DFT results

[vdW-DF2] Si-I: lattice parameter along the a axis = 5.537 Å; vs experiment: a = 5.431 Å (face-centred cubic)